Calculated properties

Q: What does r2SCAN+rVV10 give for intermetallic CsK2GaBi2 [Ibam]?
A: The mean atoms-in-molecules (AIM) charge on Cs is 0.66 e, the mean atoms-in-molecules (AIM) charge on K is 0.75 e, the mean atoms-in-molecules (AIM) charge on Ga is 0.14 e and the mean atoms-in-molecules (AIM) charge on Bi is -1.14 e.

Task: estimate the DFT (r2SCAN) result for intermetallic MgCu8Ga3 [P3m1].
Answer: mean atoms-in-molecules (AIM) charge on Mg 1.62 e, mean atoms-in-molecules (AIM) charge on Cu -0.26 e and mean atoms-in-molecules (AIM) charge on Ga 0.15 e

Q: What does DFT (r2SCAN) give for AlB2-type ErSi2?
A: The mean atoms-in-molecules (AIM) charge on Er is 1.55 e and the mean atoms-in-molecules (AIM) charge on Si is -0.77 e.

Q: What does DFT (r2SCAN) give for ordered Zr0.5Ti0.5 [Pmc21]?
A: The mean atoms-in-molecules (AIM) charge on Zr is -0.08 e and the mean atoms-in-molecules (AIM) charge on Ti is 0.08 e.

Q: What does DFT (r2SCAN) give for the neptunium plutonium nitride NpPu2N3 [Immm]?
A: The mean atoms-in-molecules (AIM) charge on Np is 1.87 e, the mean atoms-in-molecules (AIM) charge on Pu is 1.65 e and the mean atoms-in-molecules (AIM) charge on N is -1.73 e.

Q: What does DFT (r2SCAN) give for beta-NiZn [Pm-3m]?
A: The mean atoms-in-molecules (AIM) charge on Ni is -0.23 e and the mean atoms-in-molecules (AIM) charge on Zn is 0.23 e.

Q: What does DFT (r2SCAN) give for Mg8Ag2Sn [C2/m]?
A: The mean atoms-in-molecules (AIM) charge on Mg is 1.22 e, the mean atoms-in-molecules (AIM) charge on Ag is -3.49 e and the mean atoms-in-molecules (AIM) charge on Sn is -2.77 e.

Q: What does DFT (r2SCAN) give for intermetallic Hf2RuAu6 [C2/m]?
A: The mean atoms-in-molecules (AIM) charge on Hf is 1.85 e, the mean atoms-in-molecules (AIM) charge on Ru is -0.52 e and the mean atoms-in-molecules (AIM) charge on Au is -0.53 e.

Q: What does DFT (r2SCAN) give for palmierite-type V2Ba3O8?
A: The mean atoms-in-molecules (AIM) charge on Ba is 1.64 e, the mean atoms-in-molecules (AIM) charge on V is 2.22 e and the mean atoms-in-molecules (AIM) charge on O is -1.17 e.

Task: estimate the DFT (r2SCAN) result for the indium zirconium fluoride InZr3F15 [R-3c].
Answer: mean atoms-in-molecules (AIM) charge on In 2.26 e, mean atoms-in-molecules (AIM) charge on Zr 2.95 e and mean atoms-in-molecules (AIM) charge on F -0.74 e

Task: estimate the DFT (r2SCAN) result for Li7Sn3 [P21/m].
Answer: mean atoms-in-molecules (AIM) charge on Li 0.85 e and mean atoms-in-molecules (AIM) charge on Sn -1.99 e

Task: estimate the DFT (r2SCAN) result for the nickel titanium sulfide NiTi2S4 [Cm].
Answer: mean atoms-in-molecules (AIM) charge on Ni 0.43 e, mean atoms-in-molecules (AIM) charge on Ti 1.77 e and mean atoms-in-molecules (AIM) charge on S -0.99 e